Computed values

r2SCAN+SOC run on beta-In₂S₃, electrons in the conduction band finished: Seebeck coefficient at 600 K (doping 1e+18 per cm³) = -374 μV/K, Seebeck coefficient at 600 K (doping 1e+19 per cm³) = -188 μV/K, Seebeck coefficient at 600 K (doping 1e+20 per cm³) = -59 μV/K
r2SCAN+SOC run on Mo₃InSe₃ (P6₃/m, No. 176), holes in the valence band (remark: The undoped crystal's own electrons and holes change the coefficient by 10 μV/K or more up to 10²⁰ per cm³ at 300 K, up to 10²⁰ at 600 K and up to 10²⁰ at 900 K, and the second set's often at heavier doping and lower temperature too. Those values, of which some even have their sign reversed, hang on the overlap, and on giving electrons and holes the same relaxation time. r2SCAN can close a real gap. HSE06 gives these bands no gap) finished: Seebeck coefficient at 600 K (doping 1e+18 per cm³) = 1 μV/K, Seebeck coefficient at 600 K (doping 1e+20 per cm³) = 1 μV/K, Seebeck coefficient at 600 K (doping 1e+21 per cm³) = -16 μV/K
HSE06+SOC run on Ta₃InO₉ (P2₁/m, No. 11), electrons in the conduction band finished: Seebeck coefficient at 600 K (doping 1e+18 per cm³) = -600 μV/K, Seebeck coefficient at 600 K (doping 1e+19 per cm³) = -403 μV/K, Seebeck coefficient at 600 K (doping 1e+20 per cm³) = -217 μV/K, Seebeck coefficient at 600 K (doping 1e+21 per cm³) = -90 μV/K
r2SCAN+SOC run on AlGaP₂ (P4̄m2, No. 115), holes in the valence band finished: Seebeck coefficient at 600 K (doping 1e+18 per cm³) = 656 μV/K, Seebeck coefficient at 600 K (doping 1e+19 per cm³) = 459 μV/K, Seebeck coefficient at 600 K (doping 1e+20 per cm³) = 266 μV/K, Seebeck coefficient at 600 K (doping 1e+21 per cm³) = 99 μV/K
HSE06+SOC run on CdAg₂SiSe₂S₂ (Fmm2, No. 42), holes in the valence band finished: Seebeck coefficient at 600 K (doping 1e+18 per cm³) = 645 μV/K, Seebeck coefficient at 600 K (doping 1e+19 per cm³) = 447 μV/K, Seebeck coefficient at 600 K (doping 1e+20 per cm³) = 256 μV/K, Seebeck coefficient at 600 K (doping 1e+21 per cm³) = 97 μV/K
r2SCAN+SOC run on GaSbO₄ (Cmmm, No. 65), holes in the valence band finished: Seebeck coefficient at 600 K (doping 1e+18 per cm³) = 637 μV/K, Seebeck coefficient at 600 K (doping 1e+19 per cm³) = 439 μV/K, Seebeck coefficient at 600 K (doping 1e+20 per cm³) = 248 μV/K, Seebeck coefficient at 600 K (doping 1e+21 per cm³) = 97 μV/K
r2SCAN+SOC run on HfAg₂F₆ (P6̄2m, No. 189), electrons in the conduction band finished: Seebeck coefficient at 600 K (doping 1e+18 per cm³) = -507 μV/K, Seebeck coefficient at 600 K (doping 1e+19 per cm³) = -312 μV/K, Seebeck coefficient at 600 K (doping 1e+20 per cm³) = -134 μV/K
r2SCAN+SOC run on cubic perovskite MgKF₃, holes in the valence band finished: Seebeck coefficient at 600 K (doping 1e+18 per cm³) = 870 μV/K, Seebeck coefficient at 600 K (doping 1e+19 per cm³) = 672 μV/K, Seebeck coefficient at 600 K (doping 1e+20 per cm³) = 474 μV/K, Seebeck coefficient at 600 K (doping 1e+21 per cm³) = 276 μV/K